Simulation summary

Rh5CuIn6 (P2/m)
functional: r2SCAN
energy above hull: 58 meV/atom
cohesive energy: 4.20 eV/atom
states at Fermi level: 0.40 per eV per atom
unenhanced Sommerfeld coefficient: 11.4 mJ/(mol K²)
density: 10.63 g/cm³